First-principles data

r2SCAN+rVV10 run on Y2CoC (No. 71) finished: exfoliation energy = 120.6 meV/Å², exfoliation energy per atom = 387 meV per atom, monolayer DOS at E_F = 0.69 per eV per atom, work function of the layer = 3.47 eV, net magnetisation M of the isolated layer = 2.07 μB per formula unit
r2SCAN+rVV10 run on La4RuN (No. 12) finished: exfoliation energy = 69.4 meV/Å², exfoliation energy per atom = 315 meV per atom, monolayer DOS at E_F = 0.94 per eV per atom, work function of the layer = 3.07 eV, net magnetisation M of the isolated layer = 0.96 μB per formula unit
r2SCAN+rVV10 run on Pd2PtTe6 (No. 12) finished: exfoliation energy = 25.2 meV/Å², exfoliation energy per atom = 114 meV per atom, E_exf (lower-energy stacking) = 34.1 meV/Å²
r2SCAN+rVV10 run on ZnPtCl6 (C2) finished: exfoliation energy = 13.1 meV/Å², exfoliation energy per atom = 52 meV per atom, monolayer ionization potential = 7.88 eV
r2SCAN+D4 run on 1T-hafnium ditelluride (No. 164) finished: exfoliation energy = 15.0 meV/Å²
r2SCAN+rVV10 run on TiSnS2 (P3m1) finished: exfoliation energy = 50.6 meV/Å², exfoliation energy per atom = 125 meV per atom, E_exf (lower-energy stacking) = 57.9 meV/Å², monolayer DOS at E_F = 0.64 per eV per atom, electrostatic potential step across the monolayer = 2.18 eV
r2SCAN+U+rVV10 run on Mn3O2(TeO3)2 (C2/m) finished: exfoliation energy = 25.1 meV/Å², exfoliation energy without dispersion correction = 10.2 meV/Å²
vdW-DF3-opt2 run on Hf3Te2 (No. 139) finished: exfoliation energy = 29.8 meV/Å²
r2SCAN+rVV10 run on SnSiTe3 (No. 162) finished: exfoliation energy = 19.1 meV/Å², exfoliation energy per atom = 83 meV per atom, E_exf (lower-energy stacking) = 19.7 meV/Å², monolayer DOS at E_F = 0.44 per eV per atom, work function of the layer = 4.95 eV
r2SCAN+U+rVV10 run on ordered MnI0.5Br1.5 (No. 164) finished: exfoliation energy = 12.2 meV/Å², exfoliation energy per atom = 54 meV per atom, monolayer ionization potential = 6.45 eV
r2SCAN+rVV10 run on NbTe2 (P63/mmc) finished: exfoliation energy = 22.1 meV/Å², exfoliation energy per atom = 88 meV per atom, monolayer ionization potential = 5.19 eV
r2SCAN+rVV10 run on SnGeAsP (P3m1) finished: exfoliation energy = 28.1 meV/Å², exfoliation energy per atom = 97 meV per atom, exfoliation energy E_exf with the layer frozen at its bulk geometry = 34.2 meV/Å²
r2SCAN+rVV10 run on Sr6PtN (No. 12) finished: exfoliation energy = 50.0 meV/Å², exfoliation energy per atom = 300 meV per atom, monolayer DOS at E_F = 0.62 per eV per atom, work function of the layer = 2.68 eV, net magnetisation M of the isolated layer = 0.96 μB per formula unit
r2SCAN+rVV10 run on 1T-titanium diselenide finished: exfoliation energy = 21.77 meV/Å²
r2SCAN+rVV10 run on GaVO3(OH)2 (P-1) finished: exfoliation energy = 23.8 meV/Å²